r2SCAN meta-GGA predicts that K4TeO5 (#79) has an electron effective mass m* of 0.63 m0. r2SCAN meta-GGA predicts that AgMgPO4 (#82) has an electron effective mass m* of 0.52 m0.